First-principles data

silver fluoride (AgF4) (Fdd2) by r2SCAN -> net spin moment 0.00 μB per atom
BaFGaH4 (R3) by r2SCAN -> net spin moment 0.00 μB per atom
Ba2YCuO4 (P4/mmm) by r2SCAN -> net spin moment 0.00 μB per atom
N2NaP (R-3m) by r2SCAN -> net spin moment 0.00 μB per atom
Ba3HfSiSe7 (P63) by r2SCAN+rVV10 -> net spin moment 0.00 μB per atom
europium tin chloride (Eu2SnCl6) (Immm) by r2SCAN+rVV10 (remark: the magnetic order is undecided) -> net spin moment 1.56 μB per atom
UNb2O8 (Cmm2) by r2SCAN -> net spin moment 0.00 μB per atom
hafnium copper silicide (HfCu2Si2) (P4/nmm) by r2SCAN -> net spin moment 0.00 μB per atom
GdSc2GaAl intermetallic (P42nm) by r2SCAN -> net spin moment 1.99 μB per atom
ordered FeSe0.5Te0.5 (P4mm), two-dimensional (2D) nanosheet, 2 layers by rev-vdW-DF2 -> net spin moment 0.89 μB per atom
YNi intermetallic (P63/mmc) by PBE -> net spin moment 0.00 μB per atom
β-silver tetraiodomercurate(II) by r2SCAN+D4 -> net spin moment 0.00 μB per atom